With a learned potential, harmonic, at constant volume, without any electrons' part, on a structure that the potential relaxed and DFT didn't, we obtain for lanthanum borate (LaBO3) (Pnma) a harmonic heat capacity at 298 K by a learned potential of 82.5 J/(mol K).